MS2 gives AlAsO₄ (C222₁, No. 20) a theoretical smallest direct gap of 4.477 eV.
GGA-PBEsol predicts that AlLu₃O₆ (R3, No. 146) (9 GPa) has a theoretical smallest direct gap of 4.230 eV.
evGW0@r2SCAN gives K2NiF4-type Ba₂O₄Sn a theoretical smallest direct gap of 5.263 eV.
evGW@r2SCAN gives Li₂Se₂Sr (I4₁/amd, No. 141) a theoretical smallest direct gap of 4.391 eV.